Simulation summary

At the AM05 level, Ir3Zn4 (space group R-3m) shows a calculated energy gap of 0.00 eV.

According to HSE06 hybrid DFT, V3TiNa3O8 (space group C2/m) has a calculated energy gap of 2.34 eV.

At the r2SCAN meta-GGA level, alpha-AgGaO2 (space group R-3m) (-3% uniaxial strain along [0001], other dimensions held) shows a calculated energy gap of 1.29 eV. Measurements on unstrained AgGaO2 (α, delafossite, R-3m) find a band gap of 2.38 eV.

According to r2SCAN+rVV10, PdTe2Se (space group P-1) has a calculated energy gap of 0.00 eV.

According to HSE06 hybrid DFT, CrCePb2O6 (space group P21/c) has a calculated energy gap of 1.18 eV.

According to r2SCAN meta-GGA, HgSiSe (space group P21/m) has a calculated energy gap of 0.00 eV.

According to HSE06 hybrid DFT, ReYbN3 (space group C2/c) has a calculated energy gap of 0.78 eV.

According to r2SCAN meta-GGA, Ba2ZnMoO6 (space group Pmc21) has a calculated energy gap of 2.04 eV.

According to DFT (PBEsol), Al4V5 (space group I4/mmm) ((110) biaxial strain, ε = +1%) has a calculated energy gap of 0.00 eV.

According to HSE06 hybrid DFT, Sr6CaZr(BO3)6 (space group R-3) has a calculated energy gap of 6.09 eV.

According to r2SCAN+SOC, BaAsF (space group Cmcm) has a calculated energy gap of 0.00 eV.

At the HSE12 level, TiCo2Al (space group P4/mmm) shows a calculated energy gap of 0.00 eV.

According to HSE06 hybrid DFT, Ni6Sc2Si(0001) (space group P-3m1) (21.2 Å thick) has a calculated energy gap of 0.00 eV.

According to HSE06 hybrid DFT, PtKRbC2 (space group P3m1) has a calculated energy gap of 1.71 eV.

According to mTASK, Ti4PbN2 (space group Cmcm) has a calculated energy gap of 0.00 eV.

At the HSE06 hybrid DFT level, RbInMo2O8 (space group Pnma) shows a calculated energy gap of 5.39 eV.